Computed values

Calculations on CuNbF6 [R-3] with DFT-r2SCAN yield an ωLO,max of 626 1/cm.
Calculations on Mg2Nb2O7 [P-1] with DFT-r2SCAN yield an ωLO,max of 942 1/cm.
With DFT-r2SCAN, we obtain for K2Cd(SeO3)2 [R-3m] an ωLO,max of 822 1/cm.
With DFT-r2SCAN, we obtain for CaYCuTe2S [Cmcm] an ωLO,max of 273 1/cm.
With DFT-r2SCAN, we obtain for ZrNF [R-3m] an ωLO,max of 742 1/cm.
Calculations on rhombohedral Bi2Te3 [R-3m] with r2SCAN and r2SCAN+rVV10 yield an ωLO,max of 144 1/cm.
With DFT-r2SCAN, we obtain for chalcopyrite ZnGeAs2 [I-42d] an ωLO,max of 283 1/cm.
With r2SCAN and r2SCAN+rVV10, we obtain for InP an ωLO,max of 342 1/cm. Measurements on InP (F-43m) find a zone-centre LO phonon of 344 cm⁻¹ (298 K).
Calculations on La2NTeF [I-4m2] with DFT-r2SCAN yield an ωLO,max of 524 1/cm.
With r2SCAN and r2SCAN+rVV10, we obtain for UH12C8O6 [P-1] an ωLO,max of 3095 1/cm.
With DFT-r2SCAN, we obtain for TiGe2O6 [C2/c] an ωLO,max of 995 1/cm.
With r2SCAN and r2SCAN+rVV10, we obtain for Sr2ZnP2 [Cmc21] an ωLO,max of 316 1/cm.
With DFT-r2SCAN, we obtain for KOH·H2O [P21/c] an ωLO,max of 3683 1/cm.
With DFT-r2SCAN, we obtain for SrMo2O4(AsO4)2 [P21/c] an ωLO,max of 1001 1/cm.
Calculations on TlSmSe2 [R-3m] with r2SCAN and r2SCAN+rVV10 yield an ωLO,max of 197 1/cm.
With r2SCAN+U and HSE06, we obtain for KMn2O(HPO4)(PO4) [P21/m] an ωLO,max of 3594 1/cm.
With PBEsol+U, we obtain for CuNiF5 [P-1] an ωLO,max of 672 1/cm.
With DFT-r2SCAN, we obtain for Zn5In2S8 [I-4m2] an ωLO,max of 354 1/cm.
With r2SCAN and r2SCAN+rVV10, we obtain for BSeF [R3m] an ωLO,max of 1284 1/cm.
Calculations on Ba5HfN4F2 [Amm2] with DFT-r2SCAN yield an ωLO,max of 655 1/cm.
With r2SCAN and HSE06, we obtain for In6IrO12 [R-3] an ωLO,max of 695 1/cm.
Calculations on LuYO3 [P63/mmc] with DFT-r2SCAN yield an ωLO,max of 653 1/cm.
With DFT-r2SCAN, we obtain for SrZn(OH)4·H2O [P-1] an ωLO,max of 3800 1/cm.
Calculations on Cs2SiAs2 [Ibam] with r2SCAN and r2SCAN+rVV10 yield an ωLO,max of 395 1/cm.
With r2SCAN and r2SCAN+rVV10, we obtain for layered monoclinic GeSe2 an ωLO,max of 335 1/cm.
Calculations on CrTaNbO6 [P42nm] with PBEsol+U yield an ωLO,max of 775 1/cm.
With r2SCAN and r2SCAN+rVV10, we obtain for CuInTeS [Cc] an ωLO,max of 316 1/cm.
Calculations on NaLi3(NH2)4 [I-4] with DFT-r2SCAN yield an ωLO,max of 3486 1/cm.
Calculations on BaNiF4 [Cmc21] with r2SCAN+U and HSE06 yield an ωLO,max of 524 1/cm.
With DFT-r2SCAN, we obtain for half-Heusler VCoSn [F-43m] an ωLO,max of 330 1/cm.
Calculations on SrAu2(SO4)4 [C2/c] with DFT-r2SCAN yield an ωLO,max of 1374 1/cm.
With DFT-r2SCAN, we obtain for Li2SnF6 [P42/mnm] an ωLO,max of 632 1/cm.